Computed values

r2SCAN+rVV10 shifted to the HSE06 gap predicts that C₁₁H₁₅NO₅ (space group P1̄) has an energy at which direct absorption first reaches 1 per micrometre of 3.42 eV, a computed optical absorption onset relative to E_g of 0.00 eV, an energy at which direct absorption first reaches 10 per micrometre of 5.11 eV, a 589 nm absorption coefficient due to k-conserving transitions of 0.00 per μm and an ideal solar cell efficiency for a 0.5 μm thick absorber with direct absorption only of 1.5 %.
r2SCAN+U shifted to the HSE06 gap predicts that NaCa₂VF₈ (space group Cmmm) has an energy at which direct absorption first reaches 1 per micrometre of 6.90 eV, a computed optical absorption onset relative to E_g of 3.27 eV, an energy at which direct absorption first reaches 10 per micrometre of 7.80 eV, a 589 nm absorption coefficient due to k-conserving transitions of 0.00 per μm and an ideal solar cell efficiency for a 0.5 μm thick absorber with direct absorption only of 0.0 %.
r2SCAN+rVV10 shifted to the HSE06 gap gives Na₂Ti(OH)₆ (space group R3̄) an energy at which direct absorption first reaches 1 per micrometre of 5.28 eV, a computed optical absorption onset relative to E_g of 0.05 eV, an energy at which direct absorption first reaches 10 per micrometre of 5.51 eV, a 589 nm absorption coefficient due to k-conserving transitions of 0.00 per μm and an ideal solar cell efficiency for a 0.5 μm thick absorber with direct absorption only of 0.0 %.
r2SCAN shifted to the HSE06 gap gives MgZnHfO₄ (space group Imma) an energy at which direct absorption first reaches 1 per micrometre of 5.11 eV, a computed optical absorption onset relative to E_g of 0.04 eV, an energy at which direct absorption first reaches 10 per micrometre of 6.18 eV, a 589 nm absorption coefficient due to k-conserving transitions of 0.00 per μm and an ideal solar cell efficiency for a 0.5 μm thick absorber with direct absorption only of 0.0 %.
r2SCAN shifted to the HSE06 gap predicts that CuSO₄ (space group P4̄2c) has an energy at which direct absorption first reaches 1 per micrometre of 3.37 eV, a computed optical absorption onset relative to E_g of 0.20 eV, an energy at which direct absorption first reaches 10 per micrometre of 3.37 eV, a 589 nm absorption coefficient due to k-conserving transitions of 0.00 per μm and an ideal solar cell efficiency for a 0.5 μm thick absorber with direct absorption only of 1.8 %.